Simulation summary

Within r²SCAN+rVV10 with HSE06 band edges, oxygen on the chlorine site in rubidium cadmium chloride (RbCdCl3) (space group Pnma, orthorhombic) (site 4c at 0.47 0.25 0.1) is found to have a (+/0) charge transition level above the VBM of 1.14 eV, a donor ionization energy (+/0) of 3.98 eV, an acceptor ionization energy (0/-) of 2.14 eV and a (0/-) charge transition level below the CBM of 2.98 eV.

Hf2ZnSi2 (space group C2/m) was studied in r2SCAN, where its average volume per atom equals 16 Å3/atom.

Ag3SbS4 (space group I-42m, tetragonal) was studied in r2SCAN, where its bulk modulus equals 54 GPa.

La2Zn2Sn (space group P4/mbm, tetragonal) was studied in r2SCAN, where its V_zz(La) equals 4.88 ×10²¹ V/m², its La-site field-gradient asymmetry parameter equals 0.19, its magnitude of e²qQ/h at the La site equals 24.3 MHz, its highest NQR transition frequency for La equals 5.19 MHz, its V_zz(Zn) equals -4.20 ×10²¹ V/m² and its Zn-site field-gradient asymmetry parameter equals 0.77.

ZnHfF6 (space group R-3, rhombohedral) was studied in r2SCAN, where its theoretical spin-orbit-corrected direct band-gap energy equals 7.42 eV.

Within r2SCAN, Fe6RhPd12 (space group R-3, rhombohedral) is found to have a nearest-neighbour bond length d(Fe–Pd) of 2.63 Å and a nearest-neighbour bond length d(Rh–Pd) of 2.75 Å.

Within r2SCAN, a (123) slab of Tl2Fe3S4 (space group Ibam, orthorhombic) (terminated by 2 Fe over Fe, from the bulk band edges) is found to have a CBM depth below vacuum of 3.9 eV.

K2CaZrSe4 (space group P2/m) was studied in r²SCAN+rVV10, where its m_e*[010] equals 0.27 mₑ, its electron effective mass along [101] equals 1.2 mₑ and its conduction-band effective mass at 4° from [10−1] equals 7.1 mₑ.

CaNi5Ge3 (space group P4/mbm, tetragonal) was studied in HSE06, where its theoretical bandgap energy equals 0.0 eV.

Within r2SCAN, BaPdZnIn2 (space group P4/nmm) is found to have an average Ba Bader charge of 1.26 e, an average Pd Bader charge of -0.98 e, an average Zn Bader charge of -0.27 e and an average In Bader charge of 0.00 e.

Within DD-RSH-CAM, interstitial hydrogen in spinel magnesium scandium sulfide is found to have a (+/-) charge transition level above the VBM of 2.58 eV and a (+/-) charge transition level below the CBM of 0.66 eV.

Li2Eu5O8 (space group C2/m, monoclinic) was studied in r2SCAN, where its elastic stiffness C44 equals 32.4 GPa, its elastic stiffness C55 equals 80.4 GPa, its elastic stiffness C66 equals 55.9 GPa, its elastic stiffness C15 equals -24.9 GPa, its elastic stiffness C25 equals -10.1 GPa and its elastic stiffness C35 equals 12.7 GPa.

BaV13O18 (space group P-1) was studied in r²SCAN+U, where its total magnetic moment per atom equals 0.0 μB per atom.

Within SevenNet-l3i5 (machine-learned potential), Ag3TeS3F (space group R3m, rhombohedral) is found to have a VRH shear modulus G of 6.42 GPa, an E_VRH of 18.14 GPa, a C11 of 49.11 GPa, a C12 of 29.32 GPa, a C13 of 26.15 GPa and a C33 of 47.55 GPa.

Within r²SCAN+rVV10, C10H8O4 (space group P-1) is found to have an E_hull of 265 meV atom⁻¹, a cohesive energy E_c of 5.19 eV atom⁻¹ and a ρ_calc of 1.49 g cm⁻³.

Within r2SCAN, Sr2MgSnO5 (space group Cmc21, orthorhombic) is found to have a conduction-band Fröhlich electron–phonon coupling constant of 1.89, an electron-polaron binding energy E_b of 113 meV, an electron polaron mass of 0.51 mₑ, a Fröhlich electron-phonon coupling parameter for holes of 5.19, a binding energy of the hole polaron of 331 meV and an average ħω_LO of 59 meV.